Calculated properties

We ran r²SCAN+SOC on cubic CrNi₇ in Fm3̄m, No. 225 and found that its orbital moments (spins along a, Cr) is 0.002 μB.